DFT results

Hf3S3Se2Te (P3m1, no. 156), (0001) biaxial strain, ε = +2.25% by rVV10 => D(E) averaged from about 0.2 eV below to about 0.2 eV above E_F 0.184 states/eV per atom, energy difference ΔE with respect to the unstrained lattice 9.885 meV per atom, mean in-plane stress (negative in compression) 2.769 GPa
Sr3Al2SnSi (Imm2, no. 44) by r²SCAN => heat of formation -0.54 eV per atom
K2SrSnCl6 (R3, no. 146) by HSE => calculated band gap E_g 4.65 eV
Y2Rh4GaGe3 (P-4m2, no. 115) by r²SCAN => hyperbolic window width 0.00 eV, interband ε_2 averaged over 800–2500 nm 37